formula	symmetry	functional	remark	result
cesium strontium bromide	Pnma, orthorhombic	PBEsol	-	volume of the unit cell 788.3 Å³; number of formula units Z 4
Na6Si3OS8	P21/c, monoclinic	r2SCAN	-	unit cell volume 1577 Å³; number of atoms in the cell 72
Bi2AuPt	P-3m1, trigonal	LDA	-	cell volume V 95.01 Å³; number of atoms in the cell 4
SnAgLa2	Fm-3m, cubic	PET-OMat-S (machine-learned potential)	-	cell volume V (Z = 4) 474.9 Å³
beta-Pd3Mg	-	r2SCAN	-	unit cell volume (4 atoms) 60.76 Å³
Cd2Hg3Se2TeS2	Pm	PBEsol	-	volume of the conventional unit cell 567.0 Å³; number of formula units Z 2
Sr3Pd2	P4/mbm	r2SCAN	-	volume of the unit cell (10 atoms) 301.0 Å³; volume per atom 30.10 Å³
Sn6PrLa	Amm2, orthorhombic	r2SCAN	-	cell volume 465.9 Å³; number of atoms in the cell 16
Cd6S4TeSe	C2	r2SCAN	-	volume of the unit cell 532.6 Å³; number of atoms in the cell 24
Ni2Nd2GeSi	P-6m2, hexagonal	r2SCAN	-	volume of the unit cell 119.0 Å³; number of formula units Z 1
ZrGe2O6	P-31m, trigonal	PBEsol	-	unit-cell volume 94.24 Å³; number of atoms in the cell 9
Sn2K2O3	I213, cubic	r2SCAN	-	volume of the conventional unit cell (Z = 4) 584.6 Å³; volume per atom 20.88 Å³
Ru2FrP2	P4/nmm, tetragonal	r2SCAN	-	unit cell volume (10 atoms) 236.1 Å³; volume per atom 23.61 Å³
sodium hexafluoroarsenate(V)	Fm-3m, cubic	PBEsol	doubtful	unit-cell volume (Z = 4) 529.5 Å³
C6H6BrNO2	P21/c, monoclinic	r2SCAN+rVV10	-	unit cell volume (64 atoms) 679.0 Å³
lithium bismuthate	Pccn, orthorhombic	r2SCAN0	-	cell volume V 453.2 Å³; number of formula units Z 8